{"formula": "V3SnN", "sg": "Cmcm", "xc": "DFT (r2SCAN)", "nitrogen 2p occupation number per atom": 4.1, "occupied N 2p band center relative to the Fermi level [eV]": -6.27}
{"formula": "Sr2Ag2Zn", "sg": "C2/m", "xc": "DFT (r2SCAN)", "silver 4d occupation number per atom": 9.9, "occupied Ag 4d band center relative to the Fermi level [eV]": -5.06, "zinc 3d occupation number per atom": 10, "occupied Zn 3d band center relative to the Fermi level [eV]": -7.49}